{"compound": "tetragonal ZnMoNbHf", "space_group": "P4mm", "method": "r2SCAN", "reflectance (450 nm) [%]": 50, "reflectance (550 nm) [%]": 51, "reflectance (633 nm) [%]": 56, "reflectance (650 nm) [%]": 57}
{"compound": "cubic Cd4Rb3F12", "space_group": "Im-3m", "method": "r2SCAN", "reflectance (450 nm) [%]": 2, "reflectance (550 nm) [%]": 1, "reflectance (633 nm) [%]": 0.0, "reflectance (650 nm) [%]": 0.0}
{"compound": "monoclinic CuPr4Br5", "space_group": "C2/m", "method": "r2SCAN+rVV10", "reflectance (450 nm) [%]": 20, "reflectance (550 nm) [%]": 18, "reflectance (633 nm) [%]": 17, "reflectance (650 nm) [%]": 16}
{"compound": "orthorhombic Al2Cu3La", "space_group": "Cmmm", "method": "r2SCAN", "reflectance (450 nm) [%]": 57, "reflectance (550 nm) [%]": 55, "reflectance (633 nm) [%]": 55, "reflectance (650 nm) [%]": 56}
{"compound": "rhombohedral Pt3Y8Se4S", "space_group": "R-3m", "method": "r2SCAN", "reflectance (450 nm) [%]": 24, "reflectance (550 nm) [%]": 21, "reflectance (633 nm) [%]": 23, "reflectance (650 nm) [%]": 24}
{"compound": "tetragonal ZnCuNb", "space_group": "I4mm", "method": "r2SCAN", "reflectance (450 nm) [%]": 53, "reflectance (550 nm) [%]": 44, "reflectance (633 nm) [%]": 42, "reflectance (650 nm) [%]": 46}
{"compound": "tetragonal dimolybdenum nitride", "space_group": "I41/amd", "method": "r2SCAN", "reflectance (450 nm) [%]": 57, "reflectance (550 nm) [%]": 58, "reflectance (633 nm) [%]": 53, "reflectance (650 nm) [%]": 53}
{"compound": "AlB2-type LuB2", "space_group": "P6/mmm", "method": "r2SCAN", "reflectance (450 nm) [%]": 30, "reflectance (550 nm) [%]": 35, "reflectance (633 nm) [%]": 35, "reflectance (650 nm) [%]": 34}
{"compound": "orthorhombic Rh2SrB2", "space_group": "Fddd", "method": "r2SCAN", "reflectance (450 nm) [%]": 47, "reflectance (550 nm) [%]": 50, "reflectance (633 nm) [%]": 46, "reflectance (650 nm) [%]": 45}
{"compound": "tetragonal CdCoY2C", "space_group": "P4/mmm", "method": "r2SCAN", "reflectance (450 nm) [%]": 48, "reflectance (550 nm) [%]": 49, "reflectance (633 nm) [%]": 46, "reflectance (650 nm) [%]": 46}
{"compound": "Pd8Pt2Ge", "space_group": "C2/m", "method": "r2SCAN", "reflectance (450 nm) [%]": 64, "reflectance (550 nm) [%]": 68, "reflectance (633 nm) [%]": 71, "reflectance (650 nm) [%]": 72}
{"compound": "hexagonal Al9Ni2La", "space_group": "P6/mmm", "method": "r2SCAN", "reflectance (450 nm) [%]": 62, "reflectance (550 nm) [%]": 66, "reflectance (633 nm) [%]": 64, "reflectance (650 nm) [%]": 64}
{"compound": "LaRhPtGa2", "space_group": "P4/nmm", "method": "r2SCAN", "reflectance (450 nm) [%]": 51, "reflectance (550 nm) [%]": 52, "reflectance (633 nm) [%]": 54, "reflectance (650 nm) [%]": 55}
{"compound": "Ba3Cu2As4", "space_group": "C2/m", "method": "r2SCAN+rVV10", "reflectance (450 nm) [%]": 38, "reflectance (550 nm) [%]": 42, "reflectance (633 nm) [%]": 40, "reflectance (650 nm) [%]": 39}
{"compound": "tetragonal PtNiSr2N", "space_group": "P4/mmm", "method": "r2SCAN", "reflectance (450 nm) [%]": 50, "reflectance (550 nm) [%]": 49, "reflectance (633 nm) [%]": 46, "reflectance (650 nm) [%]": 46}
{"compound": "orthorhombic InAu5Sc6", "space_group": "Immm", "method": "r2SCAN", "reflectance (450 nm) [%]": 37, "reflectance (550 nm) [%]": 34, "reflectance (633 nm) [%]": 42, "reflectance (650 nm) [%]": 43}